Q: What does hybrid DFT (HSE06) give for CdZn2S2Se in Imm2?
A: The cell volume V (12 atoms) is 271.9 Å³.